DFT results

Fe$_{2}$La$_{3}$Sn$_{4}$ (C2/m, monoclinic)
functional: r2SCAN meta-GGA
average Bader volume per La atom: 24.7 Å³
average Bader volume per Fe atom: 17.3 Å³
average Bader volume per Sn atom: 32.5 Å³

Cl$_{6}$Cs$_{5}$Na (C2/m, monoclinic)
functional: r2SCAN+rVV10
average Bader volume per Cs atom: 39.2 Å³
average Bader volume per Na atom: 10.9 Å³
average Bader volume per Cl atom: 39.2 Å³